DFT results

Formula & Space group & System & Theory & Remark & Result \\
\hline
yttrium chromium fluoride (YCrF$_{5}$) & P2$_{1}$/c, no. 14 & - & r2SCAN+U & - & 11 component of the elastic stiffness tensor in Voigt notation 63.7 GPa; 12 component of the elastic stiffness tensor in Voigt notation 25.2 GPa; 13 component of the elastic stiffness tensor in Voigt notation 12.2 GPa; 22 component of the elastic stiffness tensor in Voigt notation 27.4 GPa; 23 component of the elastic stiffness tensor in Voigt notation 8.7 GPa; 33 component of the elastic stiffness tensor in Voigt notation 71.8 GPa \\
Li2SnN2 & P-3m1 & - & HSEsol & - & calculated bandgap 3.14 eV \\
(C$_{4}$H$_{10}$N$_{2}$)(C$_{6}$H$_{6}$O$_{2}$) & P$\bar{1}$, no. 2 & - & r2SCAN+rVV10 shifted to the HSE06 gap & - & n(589 nm) at 56° from the a axis 1.57; RI at 589 nm (35° from the c axis) 1.81; refractive index at 589 nm in a direction 40° from the b axis 1.86 \\
tetragonal NbO$_{2}$(100) with a tetragonal HfSiO$_{4}$(100) overlayer & - & - & r2SCAN+rVV10 & - & W$_{sep}$ 1.16 J/m2; minimum interfacial distance 2.08 Å; interface dipole (ID) 0.56 eV \\
Sr$_{8}$InAl$_{2}$ intermetallic & Immm, no. 71 & - & r²SCAN & - & d$_{NN}$(Sr–Al) 3.48 Å; distance between nearest strontium atoms 3.51 Å; d$_{NN}$(Sr–In) 3.68 Å \\
C12H8Cl2N4Pd & P21/c & - & r2SCAN+rVV10 & - & average QTAIM charge of Pd 0.79 e; average QTAIM charge of C 0.35 e; average QTAIM charge of N -1.25 e; average QTAIM charge of H 0.14 e; average QTAIM charge of Cl -0.57 e \\
Li6Mn5SbO12 & C2/m & - & PBE+U & - & V/N 10.9 Å^3/atom \\
sodium silver copper fluoride (Na$_{3}$Ag$_{3}$CuF$_{8}$) & C2/m, no. 12 & - & r²SCAN & - & electron effective mass m* 11.00 m_0 \\
Hf$_{3}$Ru$_{3}$GeAs$_{2}$ & P$\bar{6}$2m, no. 189 & - & r²SCAN & - & volumetric mass density 12.16 g/cc; cohesive energy 6.15 eV/atom; N(E$_{F}$) 0.447 per eV per atom \\
Ba$_{3}$ZnNb$_{2}$O$_{9}$ (barium zinc niobate) & P$\bar{3}$m1, no. 164 & H$_{i}$ & r2SCAN with HSE06 band edges & - & zero-phonon line for hole capture in charge state 0 3.89 eV; lattice reorganization energy λ (h⁺ capture, initial q = 0) 0.82 eV; ⟨ħω⟩ (h⁺ capture, initial q = 0) 77 meV; lower-bound Huang-Rhys factor for capture of a hole by the defect with charge 0 10.6; classical hole capture barrier from the configuration coordinate diagram (initial charge 0) 2.88 eV; free-to-bound emission peak (radiative hole capture, initial q = 0) 3.07 eV \\
Cu$_{2}$SiSe$_{3}$ & Cc, no. 9 & Si$_{Se}$, site 4a at 0.39 0.08 0.14 & r2SCAN with HSE06 band edges & further charges may be stable & unpaired-spin count for q = -1 1; unpaired-spin count for q = -2 0.00 \\
half-Heusler TaRuSb & - & O$_{Sb}$ & r2SCAN with HSE06 band edges & further charges may be stable & unpaired-spin count for q = 0 1; unpaired-spin count for q = -1 0.00; unpaired-spin count for q = -3 0.00 \\
YPtZn & Pnma & (210) surface, ending in Pt over Y & r²SCAN & - & surface energy σ 1.16 J/m2 \\
BiCdO$_{2}$Cl & P2$_{1}$/m, no. 11 & - & HSE & - & calculated E$_{g}$^dir 4.29 eV; calculated band gap including spin-orbit coupling 4.06 eV; calculated E$_{g}$^dir (with SOC) 4.19 eV \\
scandium copper germanide (ScCuGe) & P$\bar{6}$2m, no. 189 & - & r2SCAN with spin–orbit coupling & The undoped crystal's own electrons and holes change the coefficient by 10 μV/K or more up to 10²¹ per cm³ at 300 K, up to 10²¹ at 600 K and up to 10²¹ at 900 K, and the second set's often at heavier doping and lower temperature too. Those values, of which some even have their sign reversed, hang on the overlap, and on giving electrons and holes the same relaxation time. r2SCAN can close a real gap. HSE06 gives these bands no gap & undoped electrical conductivity over relaxation time along the a axis at 300 K 44 ×10¹⁸ per Ω m s; undoped electrical conductivity over relaxation time along the a axis at 600 K 44 ×10¹⁸ per Ω m s; undoped electrical conductivity over relaxation time along the a axis at 900 K 45 ×10¹⁸ per Ω m s; conductivity-to-relaxation-time ratio (undoped, c direction, 300 K) 120 ×10¹⁸ per Ω m s; conductivity-to-relaxation-time ratio (undoped, c direction, 600 K) 120 ×10¹⁸ per Ω m s; conductivity-to-relaxation-time ratio (undoped, c direction, 900 K) 120 ×10¹⁸ per Ω m s \\
hafnium titanium telluride (HfTi$_{2}$Te$_{6}$) & P$\bar{3}$1m, no. 162 & -3% biaxial strain in the (0001) plane & HSE06+D3(BJ) & - & DOS near E$_{F}$ (about ±0.2 eV) 0.317 states/eV per atom; average in-plane stress (tensile positive) -3.313 GPa \\
KFeIO$_{6}$ & P312, no. 149 & - & r²SCAN & - & V$_{zz}$(I) -5.10 ×10²¹ V/m²; I quadrupolar asymmetry parameter η$_{Q}$ 0.93; I NQCC (absolute value) 84.8 MHz; highest pure quadrupole resonance frequency of iodine 22.7 MHz; V$_{zz}$(O) 12.8 ×10²¹ V/m²; O quadrupolar asymmetry parameter η$_{Q}$ 0.39 \\
C$_{8}$H$_{14}$Cu$_{2}$N$_{6}$O$_{5}$ & C2/c, no. 15 & - & HSE & - & highest Cu on-site moment magnitude within atom-centered spheres 0.69 μB \\
double perovskite Ba$_{2}$CdReO$_{6}$ & - & - & r²SCAN & - & calculated bandgap 0.18 eV \\
PbCl2-type barium bromide chloride & - & - & r2SCAN+rVV10 & - & hole eff. mass (b direction) 1.8 m_0; hole effective mass along the a axis 2.5 m_0; effective hole mass along the crystallographic c axis 5.2 m_0 \\
Y(SeO$_{4}$)F & C2/m, no. 12 & - & r²SCAN & - & n(F 2p) per atom summed over filled states 5.6; DOS-weighted average of E − E$_{VBM}$ over occupied F 2p states -1.87 eV \\
magnesium zirconium titanium nitride (Mg$_{2}$ZrTiN$_{4}$) & P2/m, no. 10 & - & r²SCAN & - & 46 component of the elastic stiffness tensor in Voigt notation -43.7 GPa \\
stillwellite-type barium borophosphate & - & holes & HSE06 with spin–orbit coupling & - & Seebeck coefficient (1e+18 cm⁻³ doping, 900 K) 727 μV K⁻¹; Seebeck coefficient (1e+19 cm⁻³ doping, 900 K) 529 μV K⁻¹; Seebeck coefficient (1e+20 cm⁻³ doping, 900 K) 330 μV K⁻¹; Seebeck coefficient (1e+21 cm⁻³ doping, 900 K) 130 μV K⁻¹ \\
K2Hg(BrO3)2(NO3)2 & Pnnm & - & r²SCAN & - & effective hole mass along the crystallographic c axis 6.5 m_0 \\
AlS (aluminum monosulfide) & C2/m, no. 12 & - & r2SCAN+rVV10 & - & hull distance 81 meV atom⁻¹; cohesive energy 4.38 eV/atom; volumetric mass density 2.23 g/cc \\
TaPdPt4 & C2/m & - & r²SCAN & - & DOS at E$_{F}$ 0.56 per eV per atom \\
MoSi$_{2}$ on top of BAs(110) & - & - & r²SCAN & - & interface energy E$_{int}$ 2.01 J/m2 \\
C$_{14}$H$_{18}$N$_{2}$O$_{5}$Zn & C2/c, no. 15 & - & r2SCAN+rVV10 & - & effective hole mass along the crystallographic c axis 1.0 m_0 \\
potassium sodium hafnium telluride (KNaHfTe$_{3}$) & C2/m, no. 12 & - & r2SCAN+rVV10 & - & d$_{NN}$(Hf–Te) 2.90 Å; d$_{NN}$(Na–Te) 3.13 Å; d$_{NN}$(K–Te) 3.37 Å \\
NiAgBi2 & P-3m1 & - & r²SCAN & - & optical reflectivity R at 450 nm 62 %; optical reflectivity R at 550 nm 60 %; optical reflectivity R at 633 nm 64 %; optical reflectivity R at 650 nm 64 % \\
SrAgAl intermetallic & P$\bar{6}$2m, no. 189 & on the lattice of SrAgIn & vdW-DF2 & - & calculated bandgap 0.00 eV \\
NdBi$_{2}$O$_{4}$I & P4/mmm, no. 123 & Sn$_{Bi}$ & r2SCAN with HSE06 band edges & - & 300 K emission peak width (FWHM) for capture of a VBM hole by the -1 charge state 0.49 eV \\